First-principles data

- Zn2Sr3Ba (space group C2/m, #12): r2SCAN stiffness coefficient c11 22.9 GPa, stiffness coefficient c12 12.4 GPa, stiffness coefficient c13 6.6 GPa, stiffness coefficient c22 20.8 GPa, stiffness coefficient c23 14.0 GPa, stiffness coefficient c33 21.1 GPa
- Al3In2PdY3 (space group P-62m, #189): r2SCAN stiffness coefficient c11 144 GPa, stiffness coefficient c12 46.9 GPa, stiffness coefficient c13 55.1 GPa, stiffness coefficient c33 151 GPa, stiffness coefficient c44 77.9 GPa